compound & space group & system & theory & remark & result & observed \\
\hline
SrCl$_{2}$ (strontium chloride) & P6$_{3}$/mmc & - & G0W0+BSE & - & refractive index at 589 nm including excitonic effects 1.899 & SrCl2 (Fm-3m): refractive index 1.65 (at 589 nm) \\
BiInO4 & P2/c & - & r2SCAN with spin–orbit coupling & - & spin splitting of the valence band 0.00 meV; linear spin-splitting coefficient for holes 0.00 eV Å; conduction-band spin splitting Δ$_{c}$ 0.00 meV; spin-splitting parameter α of the conduction band 0.00 eV Å & - \\
Lu$_{5}$O$_{12}$Os$_{2}$ & C2/m & - & DFT-r2SCAN & - & m$_{e}$* (2° from [100]) 4.4 m0; effective mass of electrons along the crystallographic b axis 17 m0; electron effective mass m$_{e}$* at 2° from the (001) normal 24 m0 & - \\
Fe$_{3}$NiP$_{4}$ & Pm & - & DFT-r2SCAN & - & electric field gradient V$_{zz}$ at Ni -1.57 ×10²¹ V/m²; EFG asymmetry parameter η at the Ni site 0.69; magnitude of the Ni quadrupole coupling constant 6.15 MHz; frequency of the uppermost Ni NQR line 3.31 MHz & - \\
As$_{4}$SiSnZn$_{2}$ & I-42m & (101)-oriented surface, As-terminated, with Zn beneath, from the bulk band edges & DFT-HSE06 & - & E$_{vac}$ − E$_{CBM}$ 4.31 eV & - \\
CoMnP & Pnma & - & DFT-r2SCAN & - & calculated E$_{gap}$ 0.00 eV & - \\
defect chalcopyrite HgGa2Te4 & I-4 & holes & r2SCAN with spin–orbit coupling & The undoped crystal's own electrons and holes change the coefficient by 10 μV/K or more up to 10¹⁸ per cm³ at 900 K, and the second set's often at heavier doping and lower temperature too. Those values hang on the gap, and on giving electrons and holes the same relaxation time. r2SCAN usually makes a gap too narrow. HSE06 gives these bands a gap of 1.25 eV & maximum power factor divided by relaxation time at 300 K 5.5 ×10¹⁰ W/(m K² s); maximum power factor divided by relaxation time at 600 K 19 ×10¹⁰ W/(m K² s); maximum power factor divided by relaxation time at 900 K 35 ×10¹⁰ W/(m K² s) & - \\
AgCu$_{3}$In$_{4}$Te$_{8}$ & P1 & electrons & r2SCAN with spin–orbit coupling & The undoped crystal's own electrons and holes change the coefficient by 10 μV/K or more up to 10¹⁸ per cm³ at 600 K and up to 10¹⁸ at 900 K, and the second set's often at heavier doping and lower temperature too. Those values hang on the gap, and on giving electrons and holes the same relaxation time. r2SCAN usually makes a gap too narrow. HSE06 gives these bands a gap of 0.75 eV & maximum power factor divided by relaxation time at 300 K 3.8 ×10¹⁰ W/(m K² s); maximum power factor divided by relaxation time at 600 K 14 ×10¹⁰ W/(m K² s); maximum power factor divided by relaxation time at 900 K 25 ×10¹⁰ W/(m K² s) & - \\